DFT results

Calculations on Sn4TeSe7 (R3m) (temperature: 900, bands: hse06, doping: 19) with Boltzmann transport at a constant relaxation time (r²SCAN's bands fitted to HSE06's, with spin-orbit coupling) yield an n-type Seebeck coefficient S (10¹⁹ cm⁻³, 900 K, CRTA) of -288 uV/K, a transport effective mass at an electron density of 10¹⁹ cm⁻³ and 900 K of 0.40 m0, a Nv*K* for 10¹⁹ electrons/cm³ at T = 900 K of 2.1, a peak thermoelectric power factor (PF) for electrons at 900 K with a constant relaxation time of 10 fs of 33.6 μW/(cm K²), a maximum n-type power factor along the best axis at 900 K (τ = 10 fs) of 34.8 μW/(cm K²) and a peak σS² along the most favorable axis relative to σS² along the least favorable axis at equal n-type doping (900 K) of 1.1.